Simulation summary

NpSe4Tl3 (#15), 237Np Mössbauer resonance; r²SCAN+rVV10; average isomer shift relative to NpAl2: 1 mm/s